First-principles data

Calculations on Y4SbS3 (space group Cmmm, #65) with LDA yield a volume of 21.9 Å³/atom. With r2SCAN+rVV10, we obtain for LiTaSe2 (space group R3m, #160) a net magnetic moment of 0.00 μB/atom. With r²SCAN, we obtain for Ta2V3Mn (space group R-3m, #166) an elastic constant (C11) of 348 GPa, an elastic constant (C12) of 150 GPa, an elastic constant (C13) of 175 GPa, an elastic constant (C33) of 365 GPa, an elastic constant (C44) of 108 GPa and an elastic constant (C14) of 10.4 GPa. With r2SCAN+rVV10, we obtain for BaMoO4Cl (space group C2/m, #12) an energy above hull of 128 meV/atom, a cohesive energy of 5.31 eV/atom and a density of 4.18 g/cm³. Calculations on K2PdBi2 (space group Cmcm, #63) with HSE yield a calculated least direct gap of 0.85 eV, a calculated band gap with spin-orbit coupling of 0.49 eV and a calculated least direct gap with spin-orbit coupling of 1.01 eV. Calculations on CaIrO3-type magnesium metasilicate (+2.4% uniaxial strain along [100]) with r²SCAN (remark: doubtful) yield a hole mass (harmonic mean over directions) of 1.567 m_e. With r2SCAN+rVV10, we obtain for K3AcAs2S8 (space group C2/c, #15) a band centre from the valence band top (filled shells, As 4s) of -12.76 eV, an electrons per atom (filled shells, As 4p) of 2.7, an electrons per atom (filled shells, S 3p) of 4.7 and a band centre from the valence band top (filled shells, S 3p) of -1.75 eV. With r2SCAN+rVV10, we obtain for amorphous Ge31Se69 (remark: a learned potential made the glass) a density of 4.140 g/cm³, a Young's modulus of 15.531 GPa, a mean coordination of 2.620, a mean bond length of 2.378 Å and a formation energy of -0.183 eV/atom. With r²SCAN, we obtain for Y2O2(O2) (space group C2/m, #12) an electron mass (at 40° from a) of 0.69 m_e, an electron mass (along b) of 1.7 m_e and an electron mass (at 40° from the normal to the ab plane) of 8.9 m_e. Calculations on witherite (BaCO3) (space group Pnma) with an estimate of Ce³⁺'s light (r2SCAN+U ΔSCF and a learned potential's force constants, scaled to measurement) yield an estimated energy of Ce³⁺'s 5d-4f emission of 3.36 eV. Calculations on CH3O4PZn (space group R-3, #148) with r2SCAN+rVV10 yield a shear modulus of 28.7 GPa, a Young's modulus of 69.9 GPa, a Poisson ratio of 0.22, a density of 3.13 g/cm³, a hydrostatic bulk modulus of 41.4 GPa and a universal anisotropy index of 0.27. With PBEsol+DMFT at 600 K with a fixed double counting, we obtain for LaMo4Sb12 (space group Im-3, #204) (double counting: fixed, kelvin: 600) a magnetic ions' share of the states at the poorer edge of the gap by DMFT, taken as 0 if there is no gap or a wide band sets it of 0.00 %. Calculations on MgTa2S4 (space group Imm2, #44) with r2SCAN with spin–orbit coupling (remark: The undoped crystal's own electrons and holes change the coefficient by 10 μV/K or more up to 10¹⁸ per cm³ at 300 K, up to 10¹⁹ at 600 K and up to 10²⁰ at 900 K, and the second set's often at heavier doping and lower temperature too. Those values, of which some even have their sign reversed, hang on the gap, and on giving electrons and holes the same relaxation time. r2SCAN usually makes a gap too narrow. HSE06 gives these bands a gap of 0.48 eV) yield a undoped Seebeck coefficient (c, 300 K) of -178 μV/K, a undoped Seebeck coefficient (c, 600 K) of -118 μV/K and a undoped Seebeck coefficient (c, 900 K) of -73 μV/K. With r²SCAN, we obtain for the (0001) surface of CaZrRuO6 (space group P-31c) (ending in half a plane of Ca over 3 O) an outer atoms move out from slab middle (Ca) of -1.41 Å. Calculations on CsCuS4 (space group P212121, #19) (at 300 K) with r2SCAN+rVV10 yield a lattice thermal conductivity (a) of 1.3 W/(m K), a lattice thermal conductivity (b) of 0.54 W/(m K) and a lattice thermal conductivity (c) of 0.48 W/(m K). With HSE, we obtain for Na2CeP2 (space group P-3m1, #164) a calculated least direct gap of 1.77 eV and a calculated band gap with spin-orbit coupling of 1.33 eV. With r²SCAN, we obtain for Sc3Co2Si3 (space group Cmcm, #63) a rms displacement at 298 K (Sc, a) of 0.079 Å, a rms displacement at 298 K (Sc, b) of 0.075 Å, a rms displacement at 298 K (Sc, c) of 0.067 Å, a rms displacement at 298 K (Co, a) of 0.065 Å, a rms displacement at 298 K (Co, b) of 0.071 Å and a rms displacement at 298 K (Co, c) of 0.074 Å. Calculations on Mn2Fe2NiIrAl2 (space group P-4m2) with r²SCAN yield a mean Bader charge (Mn) of 0.54 e, a mean Bader charge (Fe) of -0.49 e, a mean Bader charge (Ni) of -1.35 e, a mean Bader charge (Ir) of -2.42 e and a mean Bader charge (Al) of 1.84 e. With r²SCAN, we obtain for CuNi2Se4 (space group Fd-3m, #227) a Curie temperature of 296 K, a mean field temperature of 334 K, a Curie Weiss temperature of 334 K and a magnon bandwidth of 417 meV. With r2SCAN+U, we obtain for MnIn2SnO6 (space group R-3, #148) a distance to the next valence band of its spin of 0.00 eV. With r2SCAN with spin–orbit coupling, we obtain for platinum(IV) sulfide (PtS2) (space group R-3m, #166) (remark: The undoped crystal's own electrons and holes change the coefficient by 10 μV/K or more up to 10¹⁸ per cm³ at 900 K, and the second set's often at heavier doping and lower temperature too. Those values hang on the gap, and on giving electrons and holes the same relaxation time. r2SCAN usually makes a gap too narrow. HSE06 gives these bands a gap of 2.11 eV) a undoped Seebeck coefficient (900 K) of -475 μV/K. Calculations on MgIn2 (space group I4/mmm, #139) with GGA-PBEsol (remark: without LO-TO splitting) yield a highest zone-center phonon frequency of 184 cm-1. Calculations on SrCaLa2Rh (space group P4/mmm) with r²SCAN yield a width of hyperbolic range of 0.00 eV and a mean interband ε2 from 800 to 2500 nm of 29. With r²SCAN, we obtain for HfVW (space group Imma, #74) a unscreened plasma energy of free electrons of 4.05 eV, a least unscreened plasma energy over polarisations of 3.59 eV, a lowest plasmon of 9.70 eV, a sunlight absorbed by an opaque piece of 38 %, a daylight through a 10 nm film of 12 % and a width of hyperbolic range of 0.00 eV.